First-principles data

DFT-PBEsol run on Mg2Ir5SiB2 (P4/mbm), partner: Cu(111), face: (0 0 1) finished: work of adhesion to Cu(111) (PBEsol) = 3.85 J/m2